r²SCAN predicts that CaLa2SnO6 [R3, #146] has an energy above hull of 34 meV/atom, a cohesive energy of 6.11 eV/atom, a density of 6.09 g/cm³ and a formation energy with spin-orbit coupling of -3.084 eV/atom.
r2SCAN+rVV10 gives KPaS3 [R-3, #148] an energy above hull of 0.0 meV/atom, a cohesive energy of 5.19 eV/atom, a density of 4.11 g/cm³ and a formation energy with spin-orbit coupling of -1.800 eV/atom.
r2SCAN+U predicts that Rb2Co(H2P2O7)2·2H2O [P-1, #2] has an energy above hull of 0.0 meV/atom and a density of 2.77 g/cm³.
r2SCAN+rVV10 gives Sm3Au3Bi4 [I-43d, #220] (remark: 4f levels left out) an energy above hull of 0.0 meV/atom, a density of 11.98 g/cm³ and a formation energy with spin-orbit coupling of -0.804 eV/atom.
r2SCAN+rVV10 predicts that ZnCl2·3H2O [P-1, #2] has an energy above hull of 0.0 meV/atom, a cohesive energy of 3.40 eV/atom and a density of 2.24 g/cm³.
r2SCAN+rVV10 predicts that K3Pb2NpS6 [C2/m] has an energy above hull of 0.0 meV/atom, a cohesive energy of 3.99 eV/atom, a density of 4.89 g/cm³ and a formation energy with spin-orbit coupling of -1.261 eV/atom.
r²SCAN gives CoSbS (cobalt antimony sulfide) [Pca21, #29] an energy above hull of 29 meV/atom, a cohesive energy of 3.75 eV/atom, a density of 7.09 g/cm³ and a formation energy with spin-orbit coupling of -0.339 eV/atom. Experimentally, it has a density of 7.02 g/cm³ (willyamite).
r2SCAN+rVV10 gives GeBi2Po4 [R-3m] an energy above hull of 32 meV/atom, a cohesive energy of 2.79 eV/atom, a density of 9.22 g/cm³ and a formation energy with spin-orbit coupling of -0.004 eV/atom.
r²SCAN gives BaHgPa2O7 [I-4m2] an energy above hull of 112 meV/atom, a cohesive energy of 6.26 eV/atom, a density of 7.88 g/cm³ and a formation energy with spin-orbit coupling of -3.082 eV/atom.
r2SCAN+rVV10 predicts that Cs2SeCl4 [I4/mmm, #139] has an energy above hull of 58 meV/atom, a cohesive energy of 2.90 eV/atom and a density of 3.18 g/cm³.
r2SCAN+rVV10 predicts that Cs3Pb2Br3Cl4 [Immm, #71] has an energy above hull of 38 meV/atom, a cohesive energy of 3.26 eV/atom, a density of 4.18 g/cm³ and a formation energy with spin-orbit coupling of -1.694 eV/atom.
r²SCAN gives SrLa2Cu2O6 [I4/mmm, #139] an energy above hull of 8 meV/atom, a cohesive energy of 5.66 eV/atom and a density of 6.65 g/cm³.
r2SCAN+U predicts that TiV3O9 [Cc, #9] has an energy above hull of 46 meV/atom and a density of 2.85 g/cm³.
r2SCAN+rVV10 predicts that K2ZrTe3 [P21/c, #14] has an energy above hull of 10 meV/atom, a cohesive energy of 3.76 eV/atom, a density of 4.29 g/cm³ and a formation energy with spin-orbit coupling of -1.202 eV/atom.
r2SCAN+U+rVV10 gives TlSnVCl6 [P312] an energy above hull of 85 meV/atom, a density of 3.67 g/cm³ and a formation energy with spin-orbit coupling of -1.240 eV/atom.
r2SCAN+rVV10 gives Tl2TaBr4Cl2 [C2/m, #12] an energy above hull of 19 meV/atom, a cohesive energy of 3.57 eV/atom, a density of 6.22 g/cm³ and a formation energy with spin-orbit coupling of -1.124 eV/atom.